Computed values

LAK predicts that RuN3O3I [P63mc] (using the RuN3O3Br cell parameters) (remark: doubtful) has a hole mass (harmonic mean over directions) of 2.771 m_e.
r²SCAN gives scheelite-type CaSeO4 a hole mass (harmonic mean over directions) of 6.099 m_e.
LDA predicts that hexagonal CdTe has a hole mass (harmonic mean over directions) of 0.167 m_e. As measured, CdTe (zincblende, F-43m) has a hole mass of 0.63 m_e (300 K).
r²SCAN predicts that AlGa4As2Sb3 [Imm2] has a hole mass (harmonic mean over directions) of 0.092 m_e.
GGA-PBEsol gives ZrTlAg3S4 [P-43m] ((001) in-plane biaxial strain of -1%) a hole mass (harmonic mean over directions) of 0.739 m_e, an energy relative to the unstrained cell of 1.270 meV/atom and a mean in-plane stress, positive in tension of -0.748 GPa.
LDA predicts that BiCsSTe [R3m] (remark: doubtful) has a hole mass (harmonic mean over directions) of 0.579 m_e.
rev-vdW-DF2 predicts that ordered BiSe1.75S0.25 [Cm] (-2.4% [010] uniaxial strain, lateral dimensions fixed) has a hole mass (harmonic mean over directions) of 0.234 m_e, an energy relative to the unstrained cell of 3.607 meV/atom and a uniaxial stress, positive in tension of -1.748 GPa.
vdW-DF3-opt2 predicts that ZnSn3O4 [Amm2] has a hole mass (harmonic mean over directions) of 0.810 m_e.
GGA-PBEsol gives MnTlF3 [Pm-3m] (+2% [001] uniaxial strain, lateral dimensions fixed) (remark: doubtful) a hole mass (harmonic mean over directions) of 2.895 m_e.
GGA-PBEsol predicts that Zr2HfSiO8 [P-42m] (remark: doubtful: two programs disagree under PBEsol) has a hole mass (harmonic mean over directions) of 3.081 m_e.
r²SCAN predicts that Na3Mn2BiO6 [C2] (+2.25% biaxial strain in the (001) plane, other dimensions held) (remark: doubtful) has a hole mass (harmonic mean over directions) of 1.956 m_e.
TASK predicts that AuCsO2 [C2/m] has a hole mass (harmonic mean over directions) of 1.403 m_e and a median energy of the optical transitions of 7.395 eV.
r2SCAN+D3(BJ) gives C8H8O2Se2 [P-1] (using the C8H8O2S2 cell parameters) (remark: doubtful) a hole mass (harmonic mean over directions) of 3.084 m_e.
HSE06+D3 predicts that C16H48Ge4Al2P2 [P-1] (remark: doubtful) has a hole mass (harmonic mean over directions) of 3.636 m_e.
r²SCAN predicts that HfCuLaS4 [Imma] has a hole mass (harmonic mean over directions) of 0.540 m_e.
SCAN+rVV10 gives MgCdZnTe3 [P63mc] a hole mass (harmonic mean over directions) of 0.306 m_e.
SCAN gives TiMnRhSn [F-43m] (remark: doubtful: the gap is so narrow that the bands may be inverted) a hole mass (harmonic mean over directions) of 0.371 m_e.
r2SCAN+rVV10 predicts that PtSnTi2S8 [P3m1] has a hole mass (harmonic mean over directions) of 2.041 m_e.
TM predicts that IrSbTe [P213] (+2% biaxial strain in the (111) plane, other dimensions held) has a hole mass (harmonic mean over directions) of 0.279 m_e.
GGA-PBEsol predicts that Mg4SSe2Te [R3m] has a hole mass (harmonic mean over directions) of 0.468 m_e, a shear modulus (Hill average) of 14.35 GPa, a Young's modulus (Hill average) of 38.97 GPa, an elastic constant C11 of 69.77 GPa and an elastic constant C12 of 35.27 GPa.
GGA-PBEsol gives Nb2HfSrO8 [C2/m] (remark: doubtful) a hole mass (harmonic mean over directions) of 2.070 m_e.
TASK predicts that GaInB2N4 [P3m1] has a hole mass (harmonic mean over directions) of 0.658 m_e and a median energy of the optical transitions of 9.299 eV.
r²SCAN gives K2Au4AsP [I-4] (1 + 1 superlattice) a hole mass (harmonic mean over directions) of 0.297 m_e.
HSE06+D3(BJ) gives C14H12F12I2N2 [P-1] (at 4 GPa) (remark: doubtful) a hole mass (harmonic mean over directions) of 3.534 m_e.
rVV10 predicts that C6H2Cl2O4 [P21/c] ((001) in-plane biaxial strain of +2%) has a hole mass (harmonic mean over directions) of 2.909 m_e, an energy relative to the unstrained cell of 0.863 meV/atom and a mean in-plane stress, positive in tension of 0.537 GPa.
GLLB-SC predicts that NaTaO3 [Cmmm] has a hole mass (harmonic mean over directions) of 2.217 m_e.
vdW-DF-cx gives C7H5NS5 [P-1] (remark: doubtful: the cells may differ in a second way, such as a distortion that only some of them made, so their differences needn't come from the stated change) a hole mass (harmonic mean over directions) of 1.742 m_e.
r²SCAN predicts that ZnCd5S2Te4 [Cm] ((001) in-plane biaxial strain of +1.5%) has a hole mass (harmonic mean over directions) of 0.256 m_e, an energy relative to the unstrained cell of 3.135 meV/atom and a mean in-plane stress, positive in tension of 1.201 GPa.
rev-vdW-DF2 predicts that Ge2ZrF8 [C2/m] (-0.5% uniaxial strain along [010]) has a hole mass (harmonic mean over directions) of 1.582 m_e, an energy relative to the unstrained cell of 0.164 meV/atom and a uniaxial stress, positive in tension of -0.549 GPa.
rev-vdW-DF2 gives Sb2Si3S9 [P63/m] ((0001) in-plane biaxial strain of +1%) a hole mass (harmonic mean over directions) of 2.052 m_e, an energy relative to the unstrained cell of 0.760 meV/atom and a mean in-plane stress, positive in tension of 0.498 GPa.
r²SCAN gives ScLuO2BrCl [Pmm2] (remark: doubtful) a hole mass (harmonic mean over directions) of 1.015 m_e.
r2SCAN+D3(BJ) predicts that C10H8BrN3O2 [P21/m] ((001) in-plane biaxial strain of -1%) (remark: doubtful: the k-points may have missed a band edge, or a crossing of bands) has a hole mass (harmonic mean over directions) of 4.709 m_e.